Computed values

- K5Cu7P4 (space group P-3m1): r²SCAN volume of the conventional unit cell 381.3 Å³, number of formula units Z 1, volume per atom 23.83 Å³
- L10 MnGa: SevenNet-0 (machine-learned potential) volume of the conventional unit cell 26.95 Å³, number of atoms in the cell 2
- ordered Mg0.5Hg0.5Sb2 (space group F222): r²SCAN+rVV10 volume of the conventional unit cell (24 atoms) 747.4 Å³
- TlBi2 (space group P6/mmm): r²SCAN+rVV10 volume of the conventional unit cell (3 atoms) 93.93 Å³
- ErCoGa2 (space group Cmcm): r²SCAN volume of the conventional unit cell 265.8 Å³, number of atoms in the cell 16, volume per atom 16.61 Å³
- Na2LiSb (space group P6_3mc): MACE-MPA-0+D3(BJ) (machine-learned potential) volume of the conventional unit cell (8 atoms) 187.9 Å³
- SrIn2P2 (space group R-3m): OFR2 volume of the conventional unit cell (hexagonal axes) 388.2 Å³, number of atoms in the cell 15
- MgV2O4 (space group Cmcm): PBEsol (remark: not the ground state) volume of the conventional unit cell 259.3 Å³, number of formula units Z 4, volume per atom 9.259 Å³